Simulation summary

MnPdO4 (C2/m)
functional: r2SCAN+U+rVV10
vibrational free energy (50 K): 80 meV/atom
vibrational free energy (100 K): 79 meV/atom
vibrational free energy (200 K): 73 meV/atom
vibrational free energy (298 K): 62 meV/atom
vibrational free energy (600 K): -7 meV/atom
vibrational free energy (1000 K): -151 meV/atom

In₃O₂F₅ (Pnma, no. 62)
functional: r2SCAN
vibrational free energy (50 K): 54 meV/atom
vibrational free energy (100 K): 52 meV/atom
vibrational free energy (200 K): 41 meV/atom
vibrational free energy (298 K): 22 meV/atom
vibrational free energy (600 K): -76 meV/atom
vibrational free energy (1000 K): -262 meV/atom